{"compound": "LaCo2Al5", "space_group": "Immm", "method": "r²SCAN", "average Bader charge of La [e]": 1.44, "average Bader charge of Co [e]": -3.80, "average Bader charge of Al [e]": 1.23}
{"compound": "TbZnPO", "space_group": "R-3m", "method": "r²SCAN", "electron DOS effective mass [mₑ]": 2.7, "Nc at 300 K [cm⁻³]": 1.1e+20, "spacing of the two lowest CBs [eV]": 0.39, "effective mass of holes [mₑ]": 0.48, "hole density-of-states effective mass [mₑ]": 1.3, "valence band effective density of states Nv at 300 K [cm⁻³]": 3.6e+19}
{"compound": "InAl3N4", "space_group": "P3m1", "system": "16 GPa", "method": "LDA", "calculated lowest direct band-gap energy E_dir [eV]": 1.533}
{"compound": "Cd7S3Te4", "space_group": "R3m", "method": "PBEsol", "ΔEf [eV per atom]": -0.4}
{"compound": "As2Se2S", "space_group": "C2/m", "system": "p-type transport", "method": "r2SCAN+SOC", "remark": "The undoped crystal's own electrons and holes change the coefficient by 10 μV/K or more up to 10¹⁹ per cm³ at 900 K, and the second set's often at heavier doping and lower temperature too. Those values hang on the gap, and on giving electrons and holes the same relaxation time. r2SCAN usually makes a gap too narrow. HSE06 gives these bands a gap of 1.18 eV", "Seebeck coefficient at 600 K and a carrier concentration of 1e+18 cm⁻³ [μV/K]": 657, "Seebeck coefficient at 600 K and a carrier concentration of 1e+19 cm⁻³ [μV/K]": 460, "Seebeck coefficient at 600 K and a carrier concentration of 1e+20 cm⁻³ [μV/K]": 268, "Seebeck coefficient at 600 K and a carrier concentration of 1e+21 cm⁻³ [μV/K]": 100}
{"compound": "LiBeSb", "space_group": "P63mc", "method": "r²SCAN", "volumetric mass density [g/cm^3]": 4.50, "energy above the lowest-energy combination of other phases [meV atom⁻¹]": 15, "atomisation energy per atom [eV per atom]": 2.97}
{"compound": "YMn6Ge6", "space_group": "P6/mmm", "system": "(0001) surface, ending in 2 Ge over Ge", "method": "r²SCAN", "vacuum work function [eV]": 5.1}
{"compound": "ScHfTe4", "space_group": "P2/m", "system": "Ti-for-Hf substitution (Ti(Hf)), on 1 of 4 sublattice sites", "method": "HSE06+D3(BJ)", "ΔE_sub [eV]": 0.6}
{"compound": "MgCd3O4", "space_group": "P-43m", "system": "In-for-Cd substitution (In(Cd))", "method": "HSE06", "charge-state transition level (+1/0) referenced to the VBM [eV]": 1.80, "charge-state transition level (+1/0) under the CBM [eV]": 0.03}
{"compound": "enargite-type copper selenophosphate", "system": "Zn-for-Cu substitution (Zn(Cu)), Wyckoff position 2a (0, 0.15, 0)", "method": "r2SCAN with HSE06 band edges", "unpaired electron number in the q = +1 state": 0.00, "unpaired electron number in the q = 0 state": 1}
{"compound": "LaAgGa2Al4", "space_group": "P4/mmm", "method": "r²SCAN", "Vzz at the Ga nucleus [×10²¹ V/m²]": -0.72, "Ga quadrupolar asymmetry parameter ηQ": 0.00, "Ga quadrupolar coupling magnitude [MHz]": 2.99, "maximum gallium nuclear quadrupole resonance (NQR) frequency [MHz]": 1.50, "Vzz at the Al nucleus [×10²¹ V/m²]": 1.52, "Al quadrupolar asymmetry parameter ηQ": 0.60}
{"compound": "Ba2SrMg2", "space_group": "Cmmm", "method": "r²SCAN", "density of states at the Fermi level [per eV per atom]": 0.90}
{"compound": "germanium (Ge)", "space_group": "P43212", "system": "conduction electrons", "method": "HSE06+SOC", "Seebeck coefficient at 300 K and a carrier concentration of 1e+18 cm⁻³ [μV/K]": -332, "Seebeck coefficient at 300 K and a carrier concentration of 1e+19 cm⁻³ [μV/K]": -155, "Seebeck coefficient at 300 K and a carrier concentration of 1e+20 cm⁻³ [μV/K]": -65, "Seebeck coefficient at 300 K and a carrier concentration of 1e+21 cm⁻³ [μV/K]": -60}
{"compound": "LiNdTiO4", "space_group": "P4/nmm", "method": "r²SCAN", "ΔEf [eV per atom]": -3.3}
{"compound": "CuGa3P2Te2", "space_group": "P-4m2", "method": "SG4", "elastic constant C33 [GPa]": 102.8, "elastic constant C44 [GPa]": 42.27, "Hill-averaged Poisson ratio": 0.289, "isotropic aggregate VP [km/s]": 4.675, "polycrystalline transverse sound velocity [km/s]": 2.548, "ΘD (elastic) [K]": 297.0}
{"compound": "Hf3TiSe8", "space_group": "R-3m", "system": "free-standing 2D crystal, N = 2 layers", "method": "HSE06+D3", "energy of cleavage [J/m^2]": 0.2}
{"compound": "Ba4SrTe5", "space_group": "R-3m", "method": "r2SCAN+SOC", "intrinsic thermopower at 900 K with a scattering rate proportional to the density of states [μV/K]": -348}
{"compound": "Sr2Zn3AlSn4", "space_group": "P-4m2", "method": "r²SCAN", "density of states at the Fermi level [per eV per atom]": 0.18}
{"compound": "Ta6Nb6Pd3Pt", "space_group": "R3", "method": "r²SCAN", "near-Fermi-level density of states (DOS, window half-width ≈ 0.4 eV) [states/eV per atom]": 0.993, "formation energy referenced to the R32 phases of Ta3Nb3Pt2 and Ta3Nb3Pd2 [meV atom⁻¹]": -0.126}
{"compound": "LaBi3Se6", "space_group": "P21/m", "system": "Se on Bi's site, site 2e at 0.97 0.25 0.69", "method": "HSE06", "remark": "further charges may be stable", "charge-state transition level (+1/−1) referenced to the VBM [eV]": 0.77, "charge-state transition level (+1/−1) under the CBM [eV]": 0.81}
{"compound": "Zr2VCN2", "space_group": "P3m1", "method": "v2-sregTM", "near-Fermi-level density of states (DOS, window half-width ≈ 0.4 eV) [states/eV per atom]": 0.419}
{"compound": "chalcopyrite zinc silicon nitride", "system": "3 GPa", "method": "PBEsol", "lowest ω_opt(Γ) (< 0 if imaginary) [cm^-1]": 179.9, "average lattice thermal conductivity at 300 K [W/(m·K)]": 59.58, "basal-plane (⊥ c) lattice thermal conductivity at T = 300 K [W/(m·K)]": 58.67, "κL,c(300 K) [W/(m·K)]": 61.38, "average κL at 300 K (isotopically pure) [W/(m·K)]": 63.07}
{"compound": "NaPtAtO6", "space_group": "P312", "method": "r2SCAN+SOC", "SOC-induced valence-band spin splitting [meV]": 130, "spin splitting of the conduction band [meV]": 39, "k-linear conduction-band spin-splitting coefficient [eV Å]": 0.30}
{"compound": "Sr4AlRuO8", "space_group": "Cmmm", "method": "r2SCAN and HSE06", "strongest IR peak position [cm^-1]": 353, "absolute infrared intensity of the most intense band [km/mol]": 2191, "total IR intensity [km/mol]": 13740, "highest LO frequency of the IR-active modes [cm^-1]": 755}